First-principles data

r2SCAN+rVV10 predicts that monoclinic Sn₃CaS₄ (Pm) has a tin 5s occupation number per atom of 1.8, a Sn 5s-band center vs. VBM (occupied states) of -6.16 eV, a tin 5p occupation number per atom of 1.8, a sulfur 3p occupation number per atom of 4.8 and a S 3p-band center vs. VBM (occupied states) of -3.63 eV.
r2SCAN predicts that Ta3RhAl2C (Fd-3m) has a tantalum 5d occupation number per atom of 3.9, an occupied Ta 5d band centre relative to E_F of -3.03 eV, a rhodium 4d occupation number per atom of 8.4, an occupied Rh 4d band centre relative to E_F of -3.32 eV, an aluminum 3p occupation number per atom of 2.4 and an occupied Al 3p band centre relative to E_F of -3.57 eV.
r2SCAN gives YIr4In (F-43m) an yttrium 4d occupation number per atom of 2.3, an occupied Y 4d band centre relative to E_F of -3.02 eV, an iridium 5d occupation number per atom of 7.9, an occupied Ir 5d band centre relative to E_F of -3.01 eV, an indium 5s occupation number per atom of 1.1 and an occupied In 5s band centre relative to E_F of -6.70 eV.
r2SCAN predicts that Ba6AgAu2P (R3) has a barium 5p occupation number per atom of 6.0, an occupied Ba 5p band centre relative to E_F of -14.40 eV, a silver 4d occupation number per atom of 9.9, an occupied Ag 4d band centre relative to E_F of -4.96 eV, a gold 5d occupation number per atom of 9.9 and an occupied Au 5d band centre relative to E_F of -4.73 eV.
r2SCAN predicts that monoclinic NpCrOSe₂ (C2/m) has a chromium 3d occupation number per atom of 4.5, an occupied Cr 3d band centre relative to E_F of -2.75 eV, a neptunium 6d occupation number per atom of 1.4, an occupied Np 6d band centre relative to E_F of -4.33 eV, a neptunium 5f occupation number per atom of 4.2 and an occupied Np 5f band centre relative to E_F of -0.53 eV.
r2SCAN gives hexagonal Co₆ZrGe₆ (P6/mmm) a germanium 4p occupation number per atom of 2.9 and an occupied Ge 4p band centre relative to E_F of -4.31 eV.
r2SCAN gives monoclinic Ga₂RuZr (P2₁/m) a gallium 4p occupation number per atom of 2.2 and an occupied Ga 4p band centre relative to E_F of -3.49 eV.
r2SCAN gives ZnTiSiO5 (Cc) a zinc 3d occupation number per atom of 9.9, a Zn 3d-band center vs. VBM (occupied states) of -4.29 eV, a titanium 3d occupation number per atom of 1.9, a Ti 3d-band center vs. VBM (occupied states) of -3.26 eV, a silicon 3p occupation number per atom of 0.9 and a Si 3p-band center vs. VBM (occupied states) of -4.13 eV.
r2SCAN+U predicts that PuH2CP2O6 (C2/m) has a plutonium 6d occupation number per atom of 1.3, a Pu 6d-band center vs. VBM (occupied states) of -3.84 eV, a plutonium 5f occupation number per atom of 4.7, a Pu 5f-band center vs. VBM (occupied states) of -1.38 eV, a hydrogen 1s occupation number per atom of 0.6 and a H 1s-band center vs. VBM (occupied states) of -4.41 eV.
r2SCAN+rVV10 predicts that TlYbSe2 (R-3m) has a selenium 4p occupation number per atom of 4.5 and an occupied Se 4p band centre relative to E_F of -1.92 eV.
r2SCAN gives La2YGa4 (Immm) a lanthanum 5d occupation number per atom of 2.1, an occupied La 5d band centre relative to E_F of -1.47 eV, a lanthanum 4f occupation number per atom of 0.1, an occupied La 4f band centre relative to E_F of -1.07 eV, an yttrium 4d occupation number per atom of 1.8 and an occupied Y 4d band centre relative to E_F of -1.69 eV.
r2SCAN gives monoclinic aluminum vanadate (C2/m) an aluminum 3p occupation number per atom of 0.6, an Al 3p-band center vs. VBM (occupied states) of -3.96 eV, a vanadium 3d occupation number per atom of 2.9, a V 3d-band center vs. VBM (occupied states) of -3.46 eV, an oxygen 2p occupation number per atom of 4.9 and an O 2p-band center vs. VBM (occupied states) of -2.52 eV.
r2SCAN gives orthorhombic Zn₅La (Cmmm) a lanthanum 5d occupation number per atom of 3.2, an occupied La 5d band centre relative to E_F of -2.29 eV, a lanthanum 4f occupation number per atom of 0.2, an occupied La 4f band centre relative to E_F of -1.30 eV, a zinc 3d occupation number per atom of 10 and an occupied Zn 3d band centre relative to E_F of -7.64 eV.
r2SCAN gives orthorhombic Ru₅VTa₆ (Cmmm) a tantalum 5d occupation number per atom of 3.8, an occupied Ta 5d band centre relative to E_F of -3.49 eV, a vanadium 3d occupation number per atom of 4.1, an occupied V 3d band centre relative to E_F of -1.77 eV, a ruthenium 4d occupation number per atom of 7.3 and an occupied Ru 4d band centre relative to E_F of -3.78 eV.
r2SCAN+U gives Li2YUF8 (I-4) an yttrium 4d occupation number per atom of 0.9, an Y 4d-band center vs. VBM (occupied states) of -7.75 eV, a uranium 6d occupation number per atom of 0.9, a U 6d-band center vs. VBM (occupied states) of -7.71 eV, a uranium 5f occupation number per atom of 3.2 and a U 5f-band center vs. VBM (occupied states) of -0.08 eV.
r2SCAN+rVV10 predicts that monoclinic Tc₆Cs₄Se₁₃ (C2/c) has a cesium 5p occupation number per atom of 6.0, a Cs 5p-band center vs. VBM (occupied states) of -8.82 eV, a technetium 4d occupation number per atom of 5.8, a Tc 4d-band center vs. VBM (occupied states) of -3.23 eV, a selenium 4p occupation number per atom of 4.5 and a Se 4p-band center vs. VBM (occupied states) of -2.97 eV.
r2SCAN+rVV10 predicts that WMoTe2S2 (P-6m2) has a tungsten 5d occupation number per atom of 4.8, an occupied W 5d band centre relative to E_F of -4.32 eV, a molybdenum 4d occupation number per atom of 5.5, an occupied Mo 4d band centre relative to E_F of -2.45 eV, a tellurium 5s occupation number per atom of 1.8 and an occupied Te 5s band centre relative to E_F of -11.49 eV.
r2SCAN+rVV10 predicts that monoclinic PdAgCl₆ (C2/c) has a silver 4d occupation number per atom of 9.5, an Ag 4d-band center vs. VBM (occupied states) of -3.24 eV, a palladium 4d occupation number per atom of 8.2, a Pd 4d-band center vs. VBM (occupied states) of -4.24 eV, a chlorine 3p occupation number per atom of 5.3 and a Cl 3p-band center vs. VBM (occupied states) of -2.51 eV.
r2SCAN predicts that rhombohedral nickel(III) sulfide (R3̄c) has a nickel 3d occupation number per atom of 8.5, an occupied Ni 3d band centre relative to E_F of -2.88 eV, a sulfur 3p occupation number per atom of 4.5 and an occupied S 3p band centre relative to E_F of -4.15 eV.
r2SCAN gives tetragonal AlPt₂ScSr (I4̄m2) a scandium 3d occupation number per atom of 1.8, an occupied Sc 3d band centre relative to E_F of -2.80 eV, a platinum 5d occupation number per atom of 9.1, an occupied Pt 5d band centre relative to E_F of -3.73 eV, an aluminum 3p occupation number per atom of 2.4 and an occupied Al 3p band centre relative to E_F of -3.17 eV.
r2SCAN predicts that hexagonal Cu₆LaSr₂ (P6/mmm) has a lanthanum 5d occupation number per atom of 2.4, an occupied La 5d band centre relative to E_F of -2.32 eV, a lanthanum 4f occupation number per atom of 0.2, an occupied La 4f band centre relative to E_F of -1.95 eV, a copper 3d occupation number per atom of 9.8 and an occupied Cu 3d band centre relative to E_F of -3.05 eV.
r2SCAN predicts that Cu6GaGe (P-6m2) has a copper 3d occupation number per atom of 9.7, an occupied Cu 3d band centre relative to E_F of -3.40 eV, a gallium 4s occupation number per atom of 1.4, an occupied Ga 4s band centre relative to E_F of -7.22 eV, a gallium 4p occupation number per atom of 2.9 and an occupied Ga 4p band centre relative to E_F of -3.95 eV.
r2SCAN predicts that cubic SnIrNiSc (F4̄3m) has a tin 5s occupation number per atom of 1.3, an occupied Sn 5s band centre relative to E_F of -8.99 eV, a tin 5p occupation number per atom of 3.0 and an occupied Sn 5p band centre relative to E_F of -4.33 eV.
r2SCAN predicts that monoclinic MgAlO₅P (P2₁/c) has an aluminum 3p occupation number per atom of 0.7, an Al 3p-band center vs. VBM (occupied states) of -3.59 eV, a phosphorus 3p occupation number per atom of 1.0, a P 3p-band center vs. VBM (occupied states) of -5.08 eV, an oxygen 2p occupation number per atom of 5.2 and an O 2p-band center vs. VBM (occupied states) of -2.50 eV.
r2SCAN+U+rVV10 predicts that NiSnBr6 (P-31c) has a nickel 3d occupation number per atom of 8.3, a Ni 3d-band center vs. VBM (occupied states) of -3.25 eV, a tin 5s occupation number per atom of 1.2, a Sn 5s-band center vs. VBM (occupied states) of -7.52 eV, a tin 5p occupation number per atom of 1.9 and a bromine 4p occupation number per atom of 5.3.
r2SCAN gives tetragonal SnNi₂Nb₂ (P4₂/mnm) a niobium 4d occupation number per atom of 4.4, an occupied Nb 4d band centre relative to E_F of -2.72 eV, a nickel 3d occupation number per atom of 8.8, an occupied Ni 3d band centre relative to E_F of -2.59 eV, a tin 5s occupation number per atom of 1.3 and an occupied Sn 5s band centre relative to E_F of -8.78 eV.
r2SCAN gives LaRuSi2 (P21/m) a silicon 3p occupation number per atom of 2.7 and an occupied Si 3p band centre relative to E_F of -3.37 eV.
r2SCAN gives MoSeI (F-43m) a molybdenum 4d occupation number per atom of 5.2, a Mo 4d-band center vs. VBM (occupied states) of -2.28 eV, a selenium 4p occupation number per atom of 4.2, a Se 4p-band center vs. VBM (occupied states) of -3.43 eV, an iodine 5p occupation number per atom of 5.2 and an I 5p-band center vs. VBM (occupied states) of -3.12 eV.
r2SCAN+U gives Na2Ni(PO4)F (P21/c) a fluorine 2p occupation number per atom of 5.8 and a F 2p-band center vs. VBM (occupied states) of -3.55 eV.
r2SCAN predicts that LaYRh2Ga2 (P-3m1) has a lanthanum 5d occupation number per atom of 2.0, an occupied La 5d band centre relative to E_F of -2.27 eV, a lanthanum 4f occupation number per atom of 0.2, an occupied La 4f band centre relative to E_F of -1.61 eV, an yttrium 4d occupation number per atom of 2.0 and an occupied Y 4d band centre relative to E_F of -2.60 eV.
r2SCAN+rVV10 gives monoclinic C₂H₃CuN₄S (P2₁/c) a copper 3d occupation number per atom of 9.7, a Cu 3d-band center vs. VBM (occupied states) of -1.16 eV, a carbon 2p occupation number per atom of 2.5, a C 2p-band center vs. VBM (occupied states) of -6.14 eV, a nitrogen 2p occupation number per atom of 3.1 and a N 2p-band center vs. VBM (occupied states) of -5.56 eV.
r2SCAN predicts that tetragonal GaScY₂O (P4/mmm) has a gallium 4p occupation number per atom of 2.6, an occupied Ga 4p band centre relative to E_F of -2.12 eV, an oxygen 2p occupation number per atom of 4.9 and an occupied O 2p band centre relative to E_F of -6.85 eV.